Crystal; Space group; Method; Result
La₂Nb₂O₅Se₂; I4/mmm, #139; r2SCAN; "main component Vzz of the EFG tensor at La 7.03 ×10²¹ V/m²; EFG asymmetry parameter η at the La site 0.00; La quadrupolar coupling constant CQ (absolute value) 35.0 MHz; highest La NQR frequency 7.51 MHz; main component Vzz of the EFG tensor at Nb 3.66 ×10²¹ V/m²; EFG asymmetry parameter η at the Nb site 0.00"
YNiGa₃; Pnma, #62; r2SCAN; "main component Vzz of the EFG tensor at Y 3.53 ×10²¹ V/m²; EFG asymmetry parameter η at the Y site 0.94; main component Vzz of the EFG tensor at Ni 1.13 ×10²¹ V/m²; EFG asymmetry parameter η at the Ni site 1; Ni quadrupolar coupling constant CQ (absolute value) 4.41 MHz; highest Ni NQR frequency 2.55 MHz"
Nb₃MoRu; Cmcm, #63; r2SCAN; "main component Vzz of the EFG tensor at Mo -2.81 ×10²¹ V/m²; EFG asymmetry parameter η at the Mo site 0.19; Mo quadrupolar coupling constant CQ (absolute value) 1.49 MHz; highest Mo NQR frequency 0.445 MHz; main component Vzz of the EFG tensor at Ru 1.52 ×10²¹ V/m²; EFG asymmetry parameter η at the Ru site 0.83"
Mg5In4; I4/mmm; r2SCAN; "main component Vzz of the EFG tensor at In -2.90 ×10²¹ V/m²; EFG asymmetry parameter η at the In site 0.76; In quadrupolar coupling constant CQ (absolute value) 54.1 MHz; highest In NQR frequency 8.58 MHz"
PrOs₂B₂; Fddd, #70; r2SCAN; "main component Vzz of the EFG tensor at B -1.30 ×10²¹ V/m²; EFG asymmetry parameter η at the B site 0.71; B quadrupolar coupling constant CQ (absolute value) 1.27 MHz; highest B NQR frequency 0.687 MHz"
Na₁₆Ba₆N; Im3̄m, #229; r2SCAN; "main component Vzz of the EFG tensor at Ba -11.9 ×10²¹ V/m²; EFG asymmetry parameter η at the Ba site 0.00; Ba quadrupolar coupling constant CQ (absolute value) 68.0 MHz; highest Ba NQR frequency 34.0 MHz; main component Vzz of the EFG tensor at N 0.00 ×10²¹ V/m²"
MnGeOTe; P21/m; r2SCAN; "main component Vzz of the EFG tensor at Mn -0.88 ×10²¹ V/m²; EFG asymmetry parameter η at the Mn site 0.23; Mn quadrupolar coupling constant CQ (absolute value) 7.01 MHz; highest Mn NQR frequency 2.08 MHz; main component Vzz of the EFG tensor at Ge -20.8 ×10²¹ V/m²; EFG asymmetry parameter η at the Ge site 0.32"
Zr4Ni3Pd; Pmm2; r2SCAN; "main component Vzz of the EFG tensor at Pd 12.0 ×10²¹ V/m²; EFG asymmetry parameter η at the Pd site 0.57; Pd quadrupolar coupling constant CQ (absolute value) 192 MHz; highest Pd NQR frequency 54.4 MHz"